Q: What does a learned potential, on a structure that the potential relaxed and DFT didn't give for Na6Si2O7 [P1]?
A: The volume after relaxation with a machine-learning interatomic potential instead of DFT is 12.65 A^3/atom, the formation energy from a machine-learning potential on its own relaxed structure without DFT relaxation is -2.462 eV/atom and the energy relative to competing phases from a machine-learning potential, on a geometry optimized with the potential but not with DFT is 37 meV per atom.
Experiment gives Na6Si2O7 (phase not stated) a formation enthalpy of -3583 kJ/mol (298 K).